Computed values

Ca4Te2SeS in P2/m, #10
functional: r2SCAN+rVV10
vib. entropy (50 K): 29.6 J/(mol K)
vib. entropy (100 K): 99.2 J/(mol K)
vib. entropy (200 K): 211.2 J/(mol K)
vib. entropy (298 K): 284.8 J/(mol K)
vib. entropy (600 K): 420.8 J/(mol K)
vib. entropy (1000 K): 522.4 J/(mol K)